Simulation summary

MoNi<sub>2</sub>Ru<sub>3</sub> [Amm2, no. 38] by PET-OMat-S (machine-learned potential) → volume of the conventional unit cell 158.5 Å³, number of formula units Z 2, volume per atom 13.21 Å³
NiAs-type TeZr [P6<sub>3</sub>/mmc, no. 194] by r²SCAN+D4 → unit cell volume (Z = 2) 95.68 Å³
CHfTa [R3m, no. 160] by RPBE → unit cell volume (hexagonal axes, Z = 3) 138.5 Å³, volume per atom 15.39 Å³
AgAu<sub>3</sub>In<sub>3</sub>Pd<sub>2</sub> [P-62m, no. 189] by DFT-PBEsol → unit cell volume (Z = 1) 159.4 Å³, volume per atom 17.71 Å³
B<sub>2</sub>Co<sub>3</sub> [P2<sub>1</sub>/c, no. 14] by DFT-r2SCAN → unit cell volume 663.2 Å³, number of formula units Z 16
Cu<sub>3</sub>GaZr [P2<sub>1</sub>/m, no. 11] by DFT-r2SCAN → conventional cell volume (10 atoms) 144.0 Å³, volume per atom 14.40 Å³
O<sub>4</sub>RhSb [P2<sub>1</sub>/c, no. 14] by DFT-r2SCAN → unit-cell volume 134.2 Å³, number of atoms in the cell 12
Hf4PdCu [P4/mmm] by DFT-r2SCAN → unit-cell volume 113.5 Å³, number of atoms in the cell 6